Calculated properties

Li2Ta4O11 (R-3c) by DFT-HSE06 => computed smallest direct band-gap energy Eg,dir 5.21 eV, computed electronic band gap Eg with SOC included 4.91 eV, ρ_calc 7.46 g/cm3, E_hull (compound itself excluded from the hull) 23 meV per atom
HgBeTe2 (I-42d) by r²SCAN+rVV10 => magnetic moment 0.00 μB/atom
BiCuPdS3(100) slab (P212121), terminated by Bi over Cu, a half-occupied layer of S, Bi, 2 Pd, Cu and 6 S, from the bulk band edges by DFT-r2SCAN => surface electron affinity (EA) 3.03 eV
BaSrFe4O8 (Cmc21) by DFT-HSE06 => computed smallest direct band-gap energy Eg,dir 4.53 eV
Na2FeAlSi4O12 (C2) by DFT-HSE06 => largest unsigned sphere-projected magnetic moment among iron sites 4.02 Bohr magnetons, largest unsigned sphere-projected magnetic moment among oxygen sites 0.11 Bohr magnetons
BiMgPaO6 (P312) by r²SCAN + SOC => energy separation of the spin-split valence bands 33 meV, magnitude of the conduction-band spin splitting 16 meV, spin-splitting coefficient α for conduction electrons 0.25 eV Å
Y2HfCu4Ge4 (Immm) by DFT-r2SCAN => ΔEf -0.59 eV per atom
ordered Ba0.75Ca0.25Te (Cmmm), neutral calcium-on-barium antisite defect (site 2 of 2), calculated in a cell of 32 atoms by DFT-HSE06 => computed widest band gap in the vicinity of the Fermi level 2.290 eV, computed highest occupied to lowest unoccupied eigenvalue gap 2.290 eV
C24H18Cl4N2O8 (P-1) by r²SCAN+rVV10 => average Bader charge of C 0.40 e, average Bader charge of H 0.21 e, average Bader charge of O -1.20 e, average Bader charge of N -1.37 e, average Bader charge of Cl -0.24 e
YMn6Sn6 (P6/mmm) by DFT-r2SCAN => B0 58 GPa
P63/mmc Ti(0001) on C2221 Y3TaO7(110), fit 2 by r²SCAN+rVV10 => smallest cross-interface atomic separation 2.03 Å, interfacial dipole 2.59 eV
YSc6Hf2 (P-6m2) by DFT-r2SCAN => magnetic moment 0.08 μB/atom
K2Na2PoTe (P4/nmm), superlattice with 2/2 periodicity by PET-MAD-S 1.6 (machine-learned potential) => Hill shear modulus 9.87 GPa, VRH Young's modulus 24.85 GPa, c11 34.05 GPa, c12 5.14 GPa, c13 12.26 GPa, c33 26.98 GPa
Ba2PrPaS6 (P21/c) by r²SCAN+rVV10 => me* (7° from [100]) 45 m_0
CuAu-I ordered InGaAs2 by r²SCAN+rVV10 and r²SCAN => centre of the most intense infrared absorption band 243 1/cm, IR intensity of the most intense mode 437 km/mol, total integrated IR intensity 832 km/mol, highest longitudinal-optic (LO) polar mode frequency 265 1/cm; vs experimental value: Ga0.5In0.5As (alloy, F-43m): zone-centre LO phonon = 28.9 meV (film, 300 K, InAs-like mode, infrared reflection)
Y2InGaC2O2 (P3m1) by DFT-r2SCAN => volume per atom 14.7 A^3/atom
UZrS4 (C2/m) by r²SCAN+rVV10 => monolayer WF 5.33 eV, net moment μ_net of the free-standing layer 2 μB per formula unit, geometric thickness of one layer (without vdW radii) 2.83 Å, layer strain upon isolation from the bulk -0.2 %, bulk layer spacing d 5.85 Å, closest interlayer contact distance 3.74 Å
Y6GeSe5 (C2/m) by DFT-r2SCAN => CIE L* 49, CIELAB a* -10, b* -10, chroma in the CIE L*a*b* colour space 15
Pm-3m ScPt3(100) on C2/m In2Si2O7(110) by r²SCAN+rVV10 => smallest cross-interface atomic separation 2.06 Å, interfacial dipole 0.14 eV
Ba3GeO5 (I4/mcm) by DFT-r2SCAN => energy separation ΔE to the next valence band 0.00 eV
tetragonal AlInP2(001) [zincblende (100)]/orthorhombic LaYO3(100) heterojunction by r²SCAN+rVV10 with HSE06 band edges => barrier height for holes going from AlInP2 to LaYO3 2.35 eV, barrier height for electrons going from LaYO3 to AlInP2 -1.82 eV
TaNi2Ge3 (P4/mmm) by DFT-r2SCAN => unit-cell parameter a 2.926 Å, cell length c 10.01 Å, ρ_calc 10.00 g/cm3, average distance from each atom to its closest neighbor 2.544 Å, average distance from Ge to its 4 nearest neighbors 2.533 Å
Sn2VTe4 (P-1) by DFT-r2SCAN => ΔEf -0.30 eV per atom
BaTi2As2O (P4/mmm) by DFT-r2SCAN => maximum local spin magnetic moment μ_spin within a sphere 0.43 Bohr magnetons
Mg5RhPd4 (P4/mmm) by DFT-r2SCAN => DOS at EF 0.27 per eV per atom
Cu2CoF8 (P-1) by r²SCAN+U+rVV10 => zz component of the Cu electric-field-gradient tensor in its principal axis system 14.6 ×10²¹ V/m², Cu quadrupolar asymmetry parameter ηQ 0.48, Cu quadrupolar coupling constant CQ (absolute value) 77.6 MHz, highest nuclear quadrupole resonance frequency of copper 40.3 MHz, zz component of the Co electric-field-gradient tensor in its principal axis system 19.0 ×10²¹ V/m², Co quadrupolar asymmetry parameter ηQ 0.54
NdCrOS2 (C2/m) by r²SCAN shifted to the HSE06 gap => refractive index n (λ → ∞) 2.79, ε∞ 7.78, n(589 nm) 3.35, long-wavelength birefringence 0.295, optical birefringence at 589 nm 0.646, direct absorption onset at α = 1 μm⁻¹ 2.03 eV
Cs9(CN)2I7 (C2/m) by SCAN => ΔEf -1.32 eV per atom
Ba2AlRuO6 (Fm-3m), at a temperature of 300 K by DFT-r2SCAN => cubic force at classical thermal amplitudes (% of harmonic) 16, percent of heat-carrying phonon scattering due to four-phonon processes 5, wave-like tunneling share of κL in percent 5
FeVO4 (Imma) by DFT-HSE06 => computed smallest direct band-gap energy Eg,dir 3.09 eV; vs experimental value: FeVO4 (phase I, P-1): band gap = 2.1 eV
tetragonal CoSn2(110)/monoclinic Y2SiO5(20-1) interface by r²SCAN+rVV10 => smallest cross-interface atomic separation 2.28 Å, interfacial dipole 1.40 eV
CsLiTl2Se2 (Pmc21) by r²SCAN+rVV10 => VBM-referenced center of mass of the occupied Se 4p partial DOS -1.27 eV